{"compound": "BaSr3Ti4O12", "space_group": "I4mm", "system": "electrons", "method": "r²SCAN with spin–orbit coupling", "maximum S²σ/τ at 300 K [×10¹⁰ W/(m K² s)]": 10, "maximum S²σ/τ at 600 K [×10¹⁰ W/(m K² s)]": 38, "maximum S²σ/τ at 900 K [×10¹⁰ W/(m K² s)]": 71}